r²SCAN+rVV10 with HSE06 band edges predicts that an interstitial H atom in Cd3SeS2 (Fdd2) (at the allowed chemical potentials that minimize its formation energy) (remark: further charges may be stable) has a formation energy at the VBM for charge state +1 of 0.30 eV and a formation energy at the VBM for charge state -1 of 3.84 eV. r²SCAN+rVV10 with HSE06 band edges gives a vacant As site in InAsS3 (Pnma) (at the allowed chemical potentials that minimize its formation energy) (remark: further charges may be stable) a formation energy at the VBM for charge state +1 of -0.07 eV, a formation energy at the VBM for charge state -1 of 2.36 eV and a formation energy at the VBM for charge state -3 of 4.85 eV. r²SCAN with HSE06 band edges predicts that Cl on the O site in BiY3O3 (C2/m) (Wyckoff position 4i (0.06, 0, 0.19), at the chemical potential limit that most favours the defect) has a formation energy at the VBM for charge state +1 of 1.13 eV, a formation energy at the VBM for charge state 0 of 1.32 eV and a formation energy at the VBM for charge state -1 of 1.64 eV. r²SCAN with HSE06 band edges gives Cl on O's site in Ba4Hf3O10 (I4/mmm) (site 4e at 0 0 0.21, in the growth that favours it most) a formation energy at the VBM for charge state +1 of -2.41 eV and a formation energy at the VBM for charge state 0 of 2.77 eV. r²SCAN with HSE06 band edges gives a vacant Na site in PdBaNaH3 (P6_3/mmc) (chemical potentials set by the host's decomposition products) a formation energy at the VBM for charge state +3 of 1.22 eV, a formation energy at the VBM for charge state +2 of 0.99 eV, a formation energy at the VBM for charge state +1 of 0.73 eV, a formation energy at the VBM for charge state 0 of 1.34 eV and a formation energy at the VBM for charge state -1 of 2.02 eV. r²SCAN with HSE06 band edges gives Co on the Ti site in titanium orthosilicate (F-43m) (at the allowed chemical potentials that minimize its formation energy) a formation energy at the VBM for charge state +1 of 2.23 eV, a formation energy at the VBM for charge state 0 of 1.75 eV, a formation energy at the VBM for charge state -1 of 4.76 eV and a formation energy at the VBM for charge state -2 of 9.89 eV. r²SCAN+rVV10 with HSE06 band edges predicts that Ba on Th's site in BaThBr6 (Pmma) (in the growth that favours it most) (remark: further charges may be stable) has a formation energy at the VBM for charge state -1 of 3.67 eV and a formation energy at the VBM for charge state -2 of 4.79 eV. r²SCAN+rVV10 with HSE06 band edges predicts that F on Se's site in MoSeS (P-6m2) (in the growth that favours it most) (remark: further charges may be stable) has a formation energy at the VBM for charge state +1 of 0.41 eV and a formation energy at the VBM for charge state -1 of 2.87 eV.